Calculated properties

At the DFT-r2SCAN level, palmierite-type strontium orthovanadate shows an average Bader volume of Sr of 16.5 Å³, an average Bader volume of V of 7.2 Å³ and an average Bader volume of O of 14.9 Å³.

According to r²SCAN+U+rVV10, CrF5 (Pbcm) has a net spin moment of 0.0 μ_B/atom.

At the DFT-PBEsol level, LaRuPb (P4/nmm) shows an elastic modulus C33 of 107.5 GPa, an elastic modulus C44 of 5.77 GPa and a Poisson's ratio (Hill) of 0.357.

At the r²SCAN+rVV10 level, a disordered solid solution of Cd0.857Ge0.143Te (F-43m) shows a volume of 35 Å³ per atom.

According to r²SCAN with spin–orbit coupling, hexagonal GST124 (R-3m) (remark: The undoped crystal's own electrons and holes change the coefficient by 10 μV/K or more up to 10¹⁸ per cm³ at 300 K, up to 10¹⁹ at 600 K and up to 10²⁰ at 900 K, and the second set's often at heavier doping and lower temperature too. Those values hang on the gap, and on giving electrons and holes the same relaxation time. r2SCAN usually makes a gap too narrow. HSE06 gives these bands a gap of 0.21 eV) has a S (undoped, τ ∝ 1/DOS, 600 K) of 27 uV/K and a S (undoped, τ ∝ 1/DOS, 900 K) of 16 uV/K.

At the DFT-r2SCAN level, ScTaSi2O8 (I-4m2) shows a specific heat cv at 298 K of 0.478 J g⁻¹ K⁻¹.

According to DFT-r2SCAN, In2O3 (indium(III) oxide) (Pbcn) (uniaxial strain ∥ [010]: +1.5%) has a static dielectric constant ε0 of 14.

At the r²SCAN+rVV10 level, Ir(001) on YTaO4(010) (M′-fergusonite structure) (remark: this method failed a lab check: a work of adhesion's change between two substrates) shows a reversible work per unit area to separate the interface into two free surfaces of 1.16 J m⁻², a work of adhesion (capped at twice the metal surface energy) of 1.16 J m⁻² and a contact angle of 132 degrees.

At the DFT-HSE06 level, KBaAu3H6 (R3) shows a computed smallest direct gap of 3.19 eV, a bandgap calculated with spin–orbit coupling (SOC) of 2.96 eV and a computed minimum vertical band gap in the presence of SOC of 2.96 eV.

According to LAK, HfSe (P-6m2) has a computed VBM–CBM gap of 0.0 eV.

According to DFT-r2SCAN, Ti5TaCo6 (Immm) has a 3d orbital population per Ti atom (occupied states) of 2.9, a Ti 3d-band center vs. EF (occupied states) of -2.32 eV, a 5d orbital population per Ta atom (occupied states) of 4.2, a Ta 5d-band center vs. EF (occupied states) of -2.83 eV, a 3d orbital population per Co atom (occupied states) of 7.8 and a Co 3d-band center vs. EF (occupied states) of -2.69 eV.

At the DFT (LDA) level, a neutral P antisite on the As site (next to 2 Al and 2 Ga) in Ga2Al2P3As (P1) (32-atom supercell, referenced to the pure elements) (remark: doubtful: it includes the strain energy of another functional's geometry) shows a formation energy E_f of -0.2 eV.

At the r²SCAN with HSE06 band edges level, a Cu antisite on the Hf site in Cu2HfTe2S (C2/m) (remark: further charges may be stable) shows an acceptor ionization energy (0/−) of 0.02 eV, a (0/−) defect level below the bottom of the conduction band of 0.38 eV, a (−/2−) defect level above the top of the valence band of 0.16 eV and a (−/2−) defect level below the bottom of the conduction band of 0.24 eV.

According to r²SCAN with spin–orbit coupling, Ni2Pd3 (C2/c) has a μ₀M_spin of 0.47 T.

At the r²SCAN+rVV10 shifted to the HSE06 gap level, IrSF (P3m1) shows a computed excess of the optical onset over the energy gap of 0.94 eV, a direct-transition absorption onset at α = 10 × 10⁴ cm⁻¹ of 3.28 eV, a direct optical absorption coefficient α at λ = 589 nm of 0.00 per μm and an ideal solar cell efficiency for a 0.5 μm thick absorber with direct absorption only of 2.0 %.

At the DFT-r2SCAN level, MgCuIn (Pnma) shows an unscreened plasma energy of the conduction electrons of 5.82 eV, a lowest bare plasma energy over all polarisations of 5.38 eV, a lowest bulk plasmon energy of 11.98 eV, a plasmonic quality factor −ε1/ε2 at 633 nm of 1.3, a solar energy absorption of an opaque layer of 28 % and a T_lum (film thickness 10 nm) of 37 %.